[r²SCAN shifted to the HSE06 gap] Ba4Ru2WO12 (R3m): n(0) = 2.46, ion-clamped dielectric constant = 6.06, 589 nm refractive index = 2.97, zero-frequency electronic birefringence Δn(0) = 0.098, birefringence value (Δn) at λ = 589 nm = 0.113, lowest photon energy with direct absorption coefficient α_dir ≥ 1 μm⁻¹ = 2.10 eV
[r2SCAN] K3CaMg2F9 (P-3m1): electric field gradient Vzz at Ca = -1.02 ×10²¹ V/m², calcium electric field gradient (EFG) asymmetry parameter = 0.00, Ca quadrupolar coupling constant CQ (absolute value) = 1.01 MHz, max. NQR freq. (Ca) = 0.216 MHz, electric field gradient Vzz at Mg = 0.10 ×10²¹ V/m², magnesium electric field gradient (EFG) asymmetry parameter = 0.00
[r2SCAN] TiNbVMo (F-43m): shortest Nb–V distance = 2.76 Å, shortest Ti–Mo distance = 2.76 Å, shortest Ti–V distance = 2.76 Å
[HSE06] silver metasilicate(010) surface (No. 19), terminated by Ag over O and AgSi, from the bulk band edges: surface ionisation energy = 6.80 eV
[r2SCAN] Cr1 Ir12 Ru3 (No. 123): crystal binding energy relative to isolated atoms = 6.83 eV per atom, theoretical density = 19.77 g/cm³, heat of formation with spin-orbit effects included = -0.091 eV per atom
[r2SCAN] dinickel germanide(0001) surface (No. 194), terminated by a half layer of Ni over NiGe: WF = 4.44 eV
[r2SCAN] Nb4 Pd4 Pt3 (No. 12): hyperbolic bandwidth = 0.00 eV, avg. Im ε_inter for λ from 800 to 2500 nm = 48
[r2SCAN] Ba2 Ge1 S2 Se2 (No. 11): formation enthalpy = -1.68 eV per atom
[r2SCAN] C3 P1 Ti4 (No. 194): density of states at the Fermi level = 0.31 per eV per atom
[r²SCAN+rVV10] amorphous As38Te62 (remark: a learned potential made the glass; this method failed its lab check; its conductivities tend to be low): Allen-Feldman thermal conductivity at 300 K = 0.138 W/(m K), thermal diffusivity a (T = 300 K) = 0.113 mm²/s
[HSE06] Mn5 O8 Sn1 (No. 119): largest sphere-integrated Mn moment magnitude = 3.97 μ_B
[PET-OMAD-S (machine-learned potential)] Ca2 N3 P1 Sn1 Ti1 (No. 6), -2.4% biaxial strain in the (001) plane: volume per atom = 14.2 Å^3/atom
[r2SCAN] Fe6 Ga6 La1 (No. 71): density of states at the Fermi level = 0.61 per eV per atom
[r²SCAN+rVV10] C11H13N5O4S (No. 2): N 2p orbital occupancy per atom = 3.7, band center ε_2p − E_VBM of occupied N states = -4.82 eV, S 3p orbital occupancy per atom = 1.5, band center ε_3p − E_VBM of occupied S states = -7.91 eV
[r2SCAN] CaV2O6 (C2/c), at 300 K: median group velocity of heat-carrying phonons along the direction of lowest thermal conductivity = 1.6 km/s
[r²SCAN+rVV10] film of HfGe2 (010) on Ba3In2O6 (001) (remark: this method failed a lab check: work of separation): separation work = 1.83 J/m^2